{"formula": "BaMg3Se4", "sg": "Pm-3m", "xc": "r2SCAN", "conventional cell volume (8 atoms) [Å³]": 206.3, "volume per atom [Å³]": 25.79}
{"formula": "Ti3Mo3Ge2Si", "sg": "P-62m", "xc": "LDA", "cell volume (Z = 1) [Å³]": 133.7, "volume per atom [Å³]": 14.86}
{"formula": "thorium nitride bromide", "sg": "P4/nmm", "xc": "r2SCAN+rVV10", "conventional cell volume [Å³]": 127.1, "number of atoms in the cell": 6}
{"formula": "ilmenite-type ZnGeO3", "sg": "R-3", "xc": "rigid-ion Morse (force field)", "unit cell volume (hexagonal axes, 30 atoms) [Å³]": 291.8, "volume per atom [Å³]": 9.726}
{"formula": "TiNb3C4", "sg": "Pm-3m", "xc": "SevenNet-0 (machine-learned potential)", "volume of the unit cell [Å³]": 89.36, "number of atoms in the cell": 8}
{"formula": "Nb5S2", "sg": "I4/mmm", "xc": "r2SCAN+D3(BJ)", "unit cell volume [Å³]": 236.0, "number of atoms in the cell": 14}
{"formula": "Be8Se5O3", "sg": "Cm", "xc": "r2SCAN", "cell volume V (Z = 2) [Å³]": 411.9, "volume per atom [Å³]": 12.87}
{"formula": "Mg2Zn3S4O", "sg": "C2", "xc": "HSE06", "cell volume V (20 atoms) [Å³]": 374.5}
{"formula": "Co2Ni", "sg": "C2/m", "xc": "r2SCAN", "volume of the unit cell [Å³]": 127.8, "number of atoms in the cell": 12, "volume per atom [Å³]": 10.65}
{"formula": "Be2CdSe3", "sg": "Cc", "xc": "MACE-MPA-0 (machine-learned potential)", "volume of the conventional unit cell [Å³]": 504.6, "number of formula units Z": 4}
{"formula": "zinc diarsenide", "sg": "P43212", "xc": "r2SCAN", "cell volume V (Z = 8) [Å³]": 559.4}
{"formula": "Li2PtP2O7", "sg": "Imma", "xc": "PBE+U", "volume of the unit cell [Å³]": 621.3, "number of formula units Z": 4}
{"formula": "Mg2Ga", "sg": "P-62c", "xc": "r2SCAN", "volume of the conventional unit cell [Å³]": 352.4, "number of atoms in the cell": 18, "volume per atom [Å³]": 19.58}
{"formula": "TaNbAsP", "sg": "Imm2", "xc": "PET-OMAD-S (machine-learned potential)", "volume of the unit cell [Å³]": 130.4, "number of formula units Z": 2}
{"formula": "Cs2Rb2(BF4)2Te", "sg": "R-3m", "xc": "r2SCAN", "cell volume (hexagonal axes, 45 atoms) [Å³]": 1249}
{"formula": "iron tetraboride", "sg": "Pnnm", "xc": "PBEsol", "cell volume V (10 atoms) [Å³]": 70.38}
{"formula": "SnPbSi2Te6", "sg": "P312", "xc": "rVV10", "unit cell volume (Z = 1) [Å³]": 331.8, "volume per atom [Å³]": 33.18}
{"formula": "Y4HfZr3O14", "sg": "R-3m", "xc": "PBE", "volume of the conventional unit cell (hexagonal axes) [Å³]": 877.6, "number of formula units Z": 3}
{"formula": "Ba2IrAu", "sg": "R3m", "xc": "PBEsol", "unit cell volume (hexagonal axes, Z = 3) [Å³]": 440.7, "volume per atom [Å³]": 36.73}
{"formula": "Ga2AlP2N", "sg": "Imm2", "xc": "MACE-MPA-0 (machine-learned potential)", "unit cell volume (Z = 2) [Å³]": 203.4, "volume per atom [Å³]": 16.95}
{"formula": "BaLa5Sb6", "sg": "C2/m", "xc": "r2SCAN", "unit-cell volume (Z = 2) [Å³]": 878.2}
{"formula": "LiSc4O5", "sg": "I4/m", "xc": "r2SCAN", "unit cell volume [Å³]": 209.8, "number of formula units Z": 2}
{"formula": "Ni2Te", "sg": "Cmcm", "xc": "rVV10", "volume of the unit cell [Å³]": 218.1, "number of atoms in the cell": 12}
{"formula": "Pb5Ge7", "sg": "C2", "xc": "PET-OMat-S (machine-learned potential)", "remark": "doubtful: it relaxed to a cell whose proportions differ from the given one's by over 8%", "cell volume [Å³]": 639.8, "number of formula units Z": 2}